First-principles data

| crystal | space group | functional | result |
|---|---|---|---|
| Mg2SnGeS6 | #146 | PBEsol | directionally averaged hole effective mass (harmonic mean) 0.737 m₀ |
| PbPtO3 | #63 | r2SCAN | directionally averaged hole effective mass (harmonic mean) 0.865 m₀; shear modulus (VRH average) 50.94 GPa; Hill Young's modulus EH 134.4 GPa; polycrystalline shear wave velocity 2.115 km s⁻¹; Debye temperature (elastic) 298.9 K |